YPd4Au8 (I4/mmm) / DFT-r2SCAN / formation energy: -0.29 eV/atom
cubic Ir2Ho (Fd-3m) / AM05 / formation energy: -0.78 eV/atom
monoclinic Pt2IrNi2 (P2/m) / DFT-r2SCAN / formation energy: -0.07 eV/atom
In7IrVO8 (F-43m) / DFT-r2SCAN / formation energy: -1.64 eV/atom
Pt2CuAl (P4/mmm) / DFT-r2SCAN / formation energy: -0.75 eV/atom
Hf6Al2N (Fm-3m) / DFT-r2SCAN / formation energy: -0.59 eV/atom
tetragonal Ga2CuSc2 (P4/mbm) / DFT-r2SCAN / formation energy: -0.55 eV/atom
tetragonal Al4GaN2As3 (I-4m2) / MACE-MPA-0 (machine-learned potential) (remark: doubtful: it relaxed to a cell whose proportions differ from the given one's by over 8%) / formation energy: -0.47 eV/atom
tetragonal CoMnN2 (P-4m2), superlattice with 1/1 periodicity / DFT-HSE06 (remark: doubtful: it includes the strain energy of another functional's geometry) / formation energy: 0.46 eV/atom
Ti3TaNb2GeSi2 (Ima2) / revTPSS (remark: doubtful: it includes the strain energy of another functional's geometry) / formation energy: -0.70 eV/atom
tetragonal AuIr3Y4 (P4/mmm) / PET-OMat-S (machine-learned potential) / formation energy: -0.85 eV/atom
rhombohedral AlZn3Mg2 (R-3m) / DFT-r2SCAN / formation energy: -0.10 eV/atom